We ran r2SCAN meta-GGA on HfAl2Ge (space group I4/mmm) and found that its reflectivity at 450 nm is 61 %, its reflectivity at 550 nm is 59 %, its reflectivity at 633 nm is 57 % and its reflectivity at 650 nm is 56 %.